Simulation summary

Compound	Symmetry	Case	Functional	Remark	Average electron effective mass [m_0]
ordered InTe0.5Se0.5	Cm	two-dimensional structure, 1 layer	r²SCAN+D4	-	0.38
ordered Mg0.25Zn0.75S0.5Te0.5	C2	-	PBEsol+D3(BJ)+U	-	0.14
C6H12N4O8Ge	P-1	-	DFT (PBEsol)	doubtful	7.78
C16H8F6O6S2	P-1	-	r²SCAN+rVV10	-	2.80
Cu2ZrS3	C2/m	-	DFT (PBEsol)	-	0.80
LiVIrAl	F-43m	-	HISS	-	1.20
ordered RbMg0.5Zn0.5P	Ibam	-	r²SCAN+rVV10	-	0.36
Tl3SrCd2F9	P-3m1	-	r2SCAN meta-GGA	-	0.60
Ba4P2FBr	P2/m	-	r²SCAN+D4	doubtful	0.48
KCoMnCl5	C2/c	-	r²SCAN+U+rVV10	-	34.00
C12H8Br2N2O2	P21/c	-	r²SCAN+rVV10	-	14.00
HfCl4	P2/c	-	rVV10	-	2.36
BaSrZnSe3	Pnma	-	r²SCAN+rVV10	-	0.41
NaB3H8	Pmmn	-	r²SCAN+rVV10	-	0.69
Ac6TcO12	R-3	-	r2SCAN meta-GGA	-	16.00
TcSO6F	P21/c	-	r²SCAN+rVV10	-	16.00
Mg2AgInS4	Cm	-	TPSS	-	0.20
CaMgTaN3	C2	-	r2SCAN meta-GGA	-	0.58
La3CuGeSe7	P63	-	r²SCAN+rVV10	-	0.67
C4H5N9Zn	P21/c	-	r²SCAN+rVV10	-	6.60
NaScW2O8	I-4	-	DFT (PBEsol)	-	2.21
Rb2LaYO4	P2/m	-	DFT-LDA	-	0.61
Ba5Au2O8	I4/mmm	-	r2SCAN meta-GGA	-	0.60
powellite (CaMoO4)	-	+6.75% shear strain between [110] and [001]	HSE06 hybrid DFT	-	2.41
BaInTaO5	C2/c	-	r2SCAN meta-GGA	-	0.49
Ba2CrNbO6	Fm-3m	-	TASK	not the ground state; doubtful	0.48
Ba2B2O5	P21/c	-	r2SCAN meta-GGA	-	0.54
Rb2SrUTe4	P2/m	-	r²SCAN+rVV10	-	3.40
Ag3HfF7	R3m	-	revTPSS	-	0.58
LiAg2YBr6	R-3	-	r²SCAN+rVV10	-	0.42